* orthorhombic Y3Si4 (Cmcm, No. 63): r2SCAN lightness (L*) 77, redness (a*) 3, b* 0.00, metric chroma C*_ab 3
* tetragonal ScMg2TiCu4 (P4/mmm, No. 123): r2SCAN (remark: metallic, and in good metals electrons carry most of the heat) Pugh's ratio B/G 1.97, longitudinal elastic wave velocity (v_l) 5.51 km s⁻¹, v_t 3.03 km s⁻¹, v_m 3.38 km s⁻¹, θ_Debye 406 K, κ_L,min 1.1 W/m-K
* trigonal Ba2Pt4InSn (P-3m1, No. 164): r2SCAN ħω_p (intraband, unscreened) 4.78 eV, smallest principal value of unscreened ħω_p 1.02 eV, ħω of the lowest plasmon 10.64 eV, localised surface plasmon Q factor (−ε_1/ε_2) for 633 nm light 0.52, solar-weighted absorptance of an optically thick sample 41 %, VLT (10 nm film) 50 %
* CaGeSi (R-3m): r2SCAN VLT (10 nm film) 27 %, spectral width of the hyperbolic regime 0.10 eV, mean imaginary part of the interband dielectric function from 800 to 2500 nm 1.7
* orthorhombic SrZnO2(001) on top of TiO2(110) (P42/mnm): r2SCAN+rVV10 work of separation 1.15 J m-2, minimum interfacial distance 1.90 Å, interface dipole -1.84 eV
* trigonal Sr2GeO4 (P-3m1, No. 164), (10-10) facet: r2SCAN E_surf 0.90 J m-2
* zinc-blende BeS, biaxially strained by +2% in the (111) plane: PBEsol calculated E_g^dir 5.220 eV
* ScZr2In3 (Cmmm): r2SCAN shortest Sc–In distance 3.14 Å, shortest Zr–In distance 3.14 Å
* Hf2PtAg3 (P4mm): r2SCAN DOS(E_F) 0.27 per eV per atom
* cubic NiAu7 (Fm-3m, No. 225), neutral gold self-interstitial, supercell size: 32 atoms, chemical potential limit: Ni-rich: HSE06 (remark: doubtful: it includes the strain energy of another functional's geometry) formation energy 2.33 eV
* YGaI4 (C2/m), neutral Y-on-Ga antisite, 36-atom cell: HSE06 calculated energy gap between occupied and unoccupied states 0.000 eV
* LaCuMgSe3 (P21/m): r2SCAN+SOC (remark: The undoped crystal's own electrons and holes change the coefficient by 10 μV/K or more up to 10¹⁸ per cm³ at 900 K, and the second set's often at heavier doping and lower temperature too. Those values hang on the gap, and on giving electrons and holes the same relaxation time. r2SCAN usually makes a gap too narrow. HSE06 gives these bands a gap of 1.49 eV) intrinsic σ/τ along the most conductive axis at 600 K 0.00067 ×10¹⁸ per Ω m s, intrinsic σ/τ along the most conductive axis at 900 K 0.027 ×10¹⁸ per Ω m s, σ/τ (no doping, second principal direction, T = 600 K) 0.00051 ×10¹⁸ per Ω m s, σ/τ (no doping, second principal direction, T = 900 K) 0.021 ×10¹⁸ per Ω m s, undoped electrical conductivity over relaxation time along the third principal axis at 600 K 0.00014 ×10¹⁸ per Ω m s, undoped electrical conductivity over relaxation time along the third principal axis at 900 K 0.0055 ×10¹⁸ per Ω m s
* β-SnSe, uniaxial [001] strain of -1%: r2SCAN+rVV10 cell parameter a 4.272 Å, cell parameter along the b axis 11.81 Å, lattice parameter c 4.191 Å, crystal density 6.209 g cm⁻³, average nearest-neighbor distance ⟨d_NN⟩ 2.708 Å, shortest bond length from Se to its first coordination sphere 2.708 Å [lab value: unstrained SnSe (orthorhombic, Pnma): density = 6.18 g/cm³]
* BaSiF6 (R-3m): r2SCAN m_e* in the ab plane 0.50 m₀, effective mass of electrons along the crystallographic c axis 0.53 m₀
* BaCuGaF6 (C2), holes: HSE06+SOC (remark: The holes are so heavy that they may hop rather than move in bands, which the calculation assumes) Seebeck coefficient (1e+18 cm⁻³ doping, 600 K) 806 μV/K, Seebeck coefficient (1e+19 cm⁻³ doping, 600 K) 607 μV/K, Seebeck coefficient (1e+20 cm⁻³ doping, 600 K) 408 μV/K, Seebeck coefficient (1e+21 cm⁻³ doping, 600 K) 205 μV/K
* tetragonal TaPd6Zn (P4/mmm, No. 123): r2SCAN formation energy -0.48 eV per atom
* cubic AgMn2S4 (Fd-3m, No. 227): r2SCAN K_0 79 GPa
* B19 WIr (Pmma), +1.2% uniaxial strain along [001]: OFR2 density of states within about 0.2 eV of the Fermi energy 0.654 states/eV per atom
* Fe14GaGe (Cmmm), neutral Fe vacancy (site 2 of 6), 32-atom cell, from the pure elements: r2SCAN+rVV10 formation energy 2.22 eV
* Ba2InO (Cmcm): r2SCAN+rVV10 principal plasma energy ratio ħω_p,mid/ħω_p,max 0.38, fraction of incident solar radiation absorbed by a flat surface 53 %, visible light transmittance of a film 10 nm thick 34 %, localised surface plasmon Q factor (−ε_1/ε_2) for 633 nm light 0.00, reflectivity at 633 nm 50 %, polarization contrast in reflectance at 633 nm 9 points
* monoclinic Ba6TeSe2S3 (C2/m, No. 12), T/K = 600: r2SCAN+rVV10 lattice contribution to the thermal conductivity parallel to a 1.7 W/m-K, κ_ph ∥ b 1.7 W/m-K, c-axis lattice thermal conductivity 1.7 W/m-K
* orthorhombic NaBa3O (Amm2, No. 38), (010) facet: r2SCAN work function 2.28 eV
* ZnBe3Se4 (P-43m), Zn vacancy: HSE06 acceptor ionization energy (0/−) 0.69 eV, acceptor level (0/−) below E_c 2.87 eV, double acceptor level (−/2−) above E_v 1.10 eV, double acceptor level (−/2−) below E_c 2.46 eV
* triclinic Y17Zr6WO36 (P1, No. 1): r2SCAN crystal density 5.40 g cm⁻³, energy above the convex hull of competing phases 142 meV/atom, atomisation energy per atom 7.18 eV per atom